cubic LiPd2Zn [Fm-3m] | optB88-vdW | unit cell volume (16 atoms) 220.9 Å³
monoclinic C8H18N2Se4 [C2/m] | SevenNet-0+D3(BJ) (machine-learned potential) (remark: doubtful: it relaxed to a cell whose proportions differ from the given one's by over 8%) | unit cell volume (64 atoms) 694.6 Å³ | volume per atom 10.85 Å³